At the HSE06, on the structure from r2SCAN level, La2Ti5O13 (space group C2) shows an electronic permittivity in HSE06 of 5.08.